Computed values

## BaGeTeO6 [P-31c], 600 K
r²SCAN results
frequency below which heat is carried (50%): 72 cm-1
frequency below which heat is carried (90%): 294 cm-1

## HfY2K2Se6 [C2/m]
r2SCAN+rVV10 results
distance to the next valence band: 0.00 eV